{"compound": "Ni4Zn3Ge", "space_group": "Im-3m", "system": "(321) surface, no spin", "method": "r²SCAN", "surface energy [J/m2]": 1.61}